DFT results

| compound | symmetry | system | method | calculated band gap [eV] |
|---|---|---|---|---|
| LaNi2Si2 | P4/nmm | (100)-oriented surface, 8.1 Å thick film | HSE06 | 0.00 |
| Cd2Hg3SSe4 | R3m | - | r²SCAN | 0.00 |